Formula	Symmetry	Theory	Energy above the hull (EAH) [meV atom⁻¹]	E_coh per atom [eV/atom]	Electronic DOS g(E_F) [per eV per atom]	Band value of the electronic specific heat coefficient [mJ/(mol K²)]	Density [g cm⁻³]
CrNb2Se4	C2/m	r2SCAN	19	4.74	0.30	5.04	6.60